* Co3RhIrPt [R3]: DFT-r2SCAN ΔHf 0.0 eV per atom